Simulation summary

Cu2UF6 in P321 by SevenNet-0 (machine-learned potential) => unit-cell volume (Z = 1) 116.5 Å³, volume per atom 12.94 Å³
1T-VSe2 by PBEsol => unit cell volume (3 atoms) 57.42 Å³
Mg6PtO8 in Fm-3m by r2SCAN+rVV10 => unit cell volume (60 atoms) 599.4 Å³, volume per atom 9.990 Å³
Nb2Co8NiGa in P3m1 by PBEsol => volume of the unit cell 139.5 Å³, number of formula units Z 1
CoWP2 in P63/mmc by PET-OMat-S (machine-learned potential) => cell volume (8 atoms) 105.9 Å³, volume per atom 13.24 Å³
GaAl4As4Sb in I-4m2 by LDA => unit-cell volume 468.9 Å³, number of formula units Z 2
MgCN3H3 in P63/m by r2SCAN => unit cell volume (16 atoms) 125.8 Å³
Fr2NaMoCl6 in Fm-3m by r2SCAN+U+rVV10 => unit cell volume (Z = 4) 1140 Å³
CuPt-ordered InAlP2 in R3m by GFN1-xTB (tight binding) => unit cell volume (hexagonal axes, 12 atoms) 285.5 Å³
BaPdSbO6 in P312 by SevenNet-0 (machine-learned potential) => unit cell volume (9 atoms) 145.3 Å³
NaHg8 in P6/mmm by r2SCAN => volume of the unit cell 231.4 Å³, number of atoms in the cell 9
CuMgGe3N5 in P21 by r2SCAN => cell volume (60 atoms) 684.6 Å³
Al8P5Sb3 in Pm by r2SCAN => unit cell volume (16 atoms) 376.6 Å³, volume per atom 23.53 Å³
Hf2TiPd2Cu2As4 in Pm by r2SCAN => unit-cell volume 186.7 Å³, number of formula units Z 1
MgPbZn2Te4 in P-4m2 by PBE+D3(BJ) => volume of the unit cell 268.5 Å³, number of formula units Z 1
Na6CrFeSi2C2O14 in Pm by HISS (remark: not the ground state) => conventional cell volume (Z = 1) 297.7 Å³
ZnSe in Cmc21 by LDA => cell volume (Z = 4) 174.6 Å³, volume per atom 21.83 Å³
ZrHf3C4 in Cmmm by SOGGA => unit cell volume 196.2 Å³, number of formula units Z 2
NbV2C2Se2 in P-3m1 by r2SCAN => unit cell volume (Z = 1) 99.68 Å³
WAl in Fd-3m by PBEsol => unit cell volume (16 atoms) 238.8 Å³
MgHgSiGeAs4 in I-4 by AM05 => volume of the conventional unit cell 389.7 Å³, number of formula units Z 2
MgZn3Te4 in P-43m by PBE => unit-cell volume 245.9 Å³, number of formula units Z 1
ScAlN2 in R-3m by PBE => unit cell volume (hexagonal axes) 120.5 Å³, number of formula units Z 3, volume per atom 10.04 Å³
CuWS4 in P2/c by PBEsol => cell volume (12 atoms) 200.7 Å³, volume per atom 16.72 Å³